DFT results

crystal	space group	theory	remark	result
ZnGaAlS2O2	C2, No. 5	r²SCAN	-	unit cell volume 229.8 Å³; number of formula units Z 2
Mg2CdHg5Se2Te6	P1, No. 1	PBEsol	doubtful: it relaxed to a cell whose proportions differ from the given one's by over 8%	unit cell volume 524.3 Å³; number of formula units Z 1; volume per atom 32.77 Å³